Computed values

PBE predicts that Ni₃VS₄ [No. 215] has a magnetic moment per formula unit of 2.11 μB.
PBEsol predicts that TiTa₂Re₂ [No. 139] has a total spin moment per formula unit of 0.00 μB.
PBE predicts that Cr₃Ru₃AsP₂ [No. 38] has a net magnetic moment of 0.00 μB per formula unit.
LDA predicts that Ta₂WVS₈ [No. 25] has a total magnetization of 0.00 μB per formula unit.
LDA (VWN) gives Mn₄AuZn₃ [No. 123] (remark: another spin order may be lower) a net magnetic moment of 13.33 μB per formula unit.
SCAN gives TiCr3N4 [Pm-3m] a magnetic moment of 8.16 μB per formula unit.
r2SCAN+rVV10 gives Ba₃TcN₃ [No. 176] a magnetic moment of 0.00 μB per formula unit.
PBEsol predicts that Zr₂N [No. 141] has a total magnetic moment of 0.00 μB/formula unit.
r2SCAN predicts that Hf₂CAs [No. 194] has a total magnetic moment per formula unit of 0.00 μB.
r2SCAN predicts that TiNiRhSn [No. 119] has a magnetic moment per formula unit of 1.02 μB.
r2SCAN gives W₄Tc [No. 131] a magnetic moment per formula unit of 0.00 μB.
HSE06 gives scheelite ZrGeO₄ a magnetic moment of 0.00 μB/formula unit.
r2SCAN predicts that CaGd₂N₂ [No. 129] has a total magnetic moment per formula unit of 14.47 μB.
r2SCAN+U gives CaNiF₅ [No. 12] a total magnetic moment of 1.00 μB per formula unit.
PBEsol gives Rb3BaNb4(PO4)8 [C2/m] (remark: the magnetic order is undecided) a magnetic moment of 1.00 μB per formula unit.
LDA gives O3-type NaCrS₂ a net moment per formula unit of 3.0 μB.
LDA predicts that CrPCl [P-6m2] (remark: another spin order may be lower) has a total magnetic moment per formula unit of 2.05 μB.
PBE gives W2CrN3 [P1] (remark: another spin order may be lower) a net moment of 2.0 μB/formula unit.
r2SCAN+rVV10 gives Co7O12 [R3] a total magnetic moment of 3.00 μB/formula unit.
HSE06 predicts that MnInAsSe [R3m] (remark: not the ground state) has a net moment per formula unit of 5.0 μB.
r2SCAN predicts that Ca₂FeRhO₆ [No. 2] has a total magnetic moment of 2.0 μB per formula unit.
r2SCAN predicts that Ag₂CoO₅ [No. 15] has a magnetic moment of 0.00 μB per formula unit.
TM predicts that Sm₂CN₂O₂ [No. 164] (remark: other calculations of this phase find no net moment) has a net moment per formula unit of 10.00 μB.
r2SCAN gives Ni₂₁Cd₂In₄SbN₇ [No. 123] a total spin moment of 0.00 μB per formula unit.
r2SCAN gives Y₂CrCoSi₂C [No. 8] a magnetic moment of 1.10 μB/formula unit.
HSE06 predicts that Rb2Pb2Pt2O7 [P-1] has a total magnetic moment per formula unit of 0.00 μB.
r2SCAN+rVV10 predicts that Tb₇CoI₁₂ [No. 148] (remark: 4f moments left out) has a magnetic moment of 0.00 μB per formula unit.
r2SCAN+rVV10 gives Lu₂Te [No. 166] a magnetic moment of 0.34 μB per formula unit.
r2SCAN gives CrSi35C36 [P3m1] (remark: the magnetic order is undecided) a net moment per formula unit of 2.00 μB.
r2SCAN gives CsFeSe₂ [No. 15] a total magnetic moment of 0.00 μB per formula unit.
r2SCAN gives V₂SiO₄ [No. 164] a magnetic moment of 0.00 μB/formula unit.
r2SCAN+rVV10 gives LiNbN2 [R-3m] a total spin moment of 0.00 μB/formula unit.